Within an optimally tuned hybrid with spin-orbit coupling, Cu3PS4 (Pmn21) is found to have a calculated energy band gap of 2.35 eV.